Task: estimate the r2SCAN+rVV10 result for a (001) slab of RbKNa2Bi2Si2O7(CO3)2 (P-1).
Answer: surface EA (semi-local DFT) -0.24 eV and surface semilocal ionization energy 3.61 eV